Computed values

Calculations on Cu2F5Rb (C2/c) with DFT-r2SCAN yield a largest atomic moment of 0.74 μB, a magnetisation of 0.00 T and a lead of parallel spins over the best other order of -45 meV per magnetic atom.

Calculations on CuMnTe2 (I-42d) with r2SCAN+rVV10 yield a largest atomic moment of 4.17 μB, a magnetisation of 0.43 T, a size of the spin polarisation at Fermi level of 100 % and a lead of parallel spins over the best other order of 74.6 meV per magnetic atom.

With r2SCAN+U, we obtain for MnO4V (Imma) a largest atomic moment of 3.28 μB, a magnetisation of 0.00 T and a lead of parallel spins over the best other order of -36 meV per magnetic atom.

Calculations on CsNaCr2S4 (Imma) with DFT-PBE yield a largest atomic moment of 3.08 μB, a magnetisation of 0.42 T and a lead of parallel spins over the best other order of 33 meV per magnetic atom.

Calculations on Ti4Nb11Cu (P-43m) with DFT-r2SCAN (remark: the magnetic order is undecided) yield a largest atomic moment of 0.35 μB, a magnetisation of 0.10 T, a size of the spin polarisation at Fermi level of 6 % and a lead of parallel spins over the best other order of -1 meV per magnetic atom.

Calculations on VO (Pm-3m) with DFT-r2SCAN yield a largest atomic moment of 0.63 μB, a magnetisation of 0.05 T, a size of the spin polarisation at Fermi level of 15 % and a lead of parallel spins over the best other order of -7.7 meV per magnetic atom.

With DFT-r2SCAN, we obtain for Mn2O4Zn (Fddd) a largest atomic moment of 3.23 μB and a magnetisation of 0.00 T.

With DFT-PBE, we obtain for CuF3 (R-3c) a largest atomic moment of 0.85 μB, a magnetisation of 0.00 T and a lead of parallel spins over the best other order of -117 meV per magnetic atom.

Calculations on GeO4Re (I41md) with DFT-r2SCAN yield a largest atomic moment of 1.31 μB, a magnetisation of 0.00 T and a lead of parallel spins over the best other order of -212 meV per magnetic atom.

With DFT-r2SCAN, we obtain for FeNiPd2 (I4/mmm) a largest atomic moment of 3.41 μB, a magnetisation of 1.03 T, a size of the spin polarisation at Fermi level of 73 % and a lead of parallel spins over the best other order of 34 meV per magnetic atom.

Calculations on Cs4FeS2I2 (C2/m) with r2SCAN+rVV10 yield a largest atomic moment of 2.98 μB, a magnetisation of 0.00 T and a lead of parallel spins over the best other order of -357 meV per magnetic atom.

With DFT-r2SCAN, we obtain for AlFe2Sc4Si3 (Cm) a largest atomic moment of 2.03 μB, a magnetisation of 0.01 T, a size of the spin polarisation at Fermi level of 3 % and a lead of parallel spins over the best other order of -30 meV per magnetic atom.